Calculated properties

Calculations on Au at infinite dilution in Rh2Al5 (P63/mmc) with r²SCAN (remark: it replaces Rh) yield an E_sol at the solubility limit of 0.84 eV and a volume change of the host lattice of 5.2 Å³ per solute atom.

With r²SCAN, we obtain for dilute Ge-site B (BGe) in A15 Nb3Ge (Pm-3n) an E_sol at the solubility limit of 2.63 eV and a volume change of the host lattice of -7.1 Å³ per solute atom.

With r²SCAN, we obtain for Ge at infinite dilution in B2 NiAl (Pm-3m) (remark: it replaces Al) an E_sol at the solubility limit of 0.35 eV and a volume change of the host lattice of 0.5 Å³ per solute atom.